Computed values

At the r2SCAN with spin–orbit coupling level, MnNi4Zn3 (space group R-3m) shows a MCA constant of -0.22 MJ/m³, a magnetic anisotropy energy (MAE) of -0.043 meV per magnetic atom and a spin part of the magnetisation of 0.68 T. According to r2SCAN with spin–orbit coupling, FeCo2NiN (space group P4/mmm) has a MCA constant of -0.98 MJ/m³, a magnetic anisotropy energy (MAE) of -0.079 meV per magnetic atom and a spin part of the magnetisation of 1.52 T. At the r2SCAN with spin–orbit coupling level, Sc3Hf3MnSb2 (space group P-62m) shows a MCA constant of 0.88 MJ/m³ and a spin part of the magnetisation of 0.14 T. At the r2SCAN with spin–orbit coupling level, Y2MnRu3 (space group R-3m) shows a MCA constant of -2.18 MJ/m³, a magnetic anisotropy energy (MAE) of -1.5 meV per magnetic atom and a spin part of the magnetisation of 0.28 T.